Calculated properties

HgZn4SSe4 in R3m, +1% biaxial strain parallel to (10-10)
functional: MACE-MPA-0 (machine-learned potential)
E(ε) − E(0): 1.443 meV per atom
average in-plane stress (tensile positive): 0.945 GPa

Tl4Y3PuSe8 in R-3m
functional: r2SCAN+rVV10
distance to the convex hull: 0.0 meV per atom
E_coh: 4.54 eV atom⁻¹
ρ_calc: 7.04 g cm⁻³
formation energy per atom including spin-orbit coupling: -1.512 eV atom⁻¹

Sr0.5Pb0.5SnO3/SrHf0.75Ti0.25O3 heterojunction (substrate: K0.5Ag0.5Ta0.5Nb0.5O3(001))
functional: a dielectric-dependent hybrid with spin–orbit coupling
band offset VBM(Sr0.5Pb0.5SnO3) − VBM(SrHf0.75Ti0.25O3): 0.720 eV
calculated energy gap of Sr0.5Pb0.5SnO3: 3.39 eV
calculated energy gap of SrHf0.75Ti0.25O3: 4.96 eV

LaB2O4Cl in P-1
functional: r2SCAN meta-GGA
elastic stiffness C45: 2.7 GPa
elastic stiffness C46: 1.7 GPa
elastic stiffness C56: -7.4 GPa

Ni3RuSi2 in Pmc21
functional: r2SCAN meta-GGA
CIELAB lightness L*: 76
a*: 0.00
b* coordinate in CIELAB colour space: 3
CIELAB chroma C*: 3

C2/c CaGa4O7(20-1) on P63/mmc WSe2(0001)
functional: r2SCAN+rVV10
work per unit area to separate the interface into two free surfaces: 0.387 J/m²
shortest interfacial contact distance: 2.93 angstrom
interface dipole barrier: 0.402 eV

Th2N2Te in I4/mmm, electrons
functional: HSE06 with spin–orbit coupling
thermoelectric power (TEP) at 300 K with doping of 1e+18 per cubic centimetre: -708 uV/K
thermoelectric power (TEP) at 300 K with doping of 1e+19 per cubic centimetre: -509 uV/K
thermoelectric power (TEP) at 300 K with doping of 1e+20 per cubic centimetre: -313 uV/K
thermoelectric power (TEP) at 300 K with doping of 1e+21 per cubic centimetre: -125 uV/K

P42/mnm MoO2(100) on I-42d AgInTe2(110)
functional: r2SCAN+rVV10 with HSE06 band edges
remark: this method failed a lab check: a barrier's change between two metals on one substrate
barrier height Φ_Bn: 0.878 eV
barrier height Φ_Bp: -0.0808 eV